| Crystal | Space group | Theory | Result |
|---|---|---|---|
| rutile-type F2Ni | - | r2SCAN | cell volume V (6 atoms) 66.30 Å³ |
| In2Mg3Pt2 | R-3m | PBEsol | unit cell volume (hexagonal axes) 397.6 Å³; number of formula units Z 3; volume per atom 18.93 Å³ |
| ScInTeSe | R3m | r²SCAN+rVV10 | cell volume V (hexagonal axes, Z = 3) 334.0 Å³ |
| Al3Co2Ga | Pn-3m | r2SCAN | unit cell volume 175.8 Å³; number of atoms in the cell 12 |
| MAX-phase AlCHf2 | - | HSE06 | cell volume V (Z = 2) 132.9 Å³ |
| YCo2AlC | Cmcm | r2SCAN | cell volume 271.8 Å³; number of formula units Z 4; volume per atom 13.59 Å³ |
| CdMgTe2 | I-42d | PBEsol | volume of the unit cell 540.6 Å³; number of formula units Z 4; volume per atom 33.79 Å³ |
| BaPbZn | P6_3/mmc | r2SCAN | volume of the conventional unit cell (Z = 2) 198.1 Å³ |